Computed values

Q: What does HSEsol give for Ru5Rh3 [Amm2]?
A: The unit cell volume (Z = 2) is 208.2 Å³ and the volume per atom is 13.01 Å³.

Q: What does r2SCAN give for orthorhombic ZrVC [Cmmm]?
A: The unit cell volume (Z = 4) is 166.9 Å³.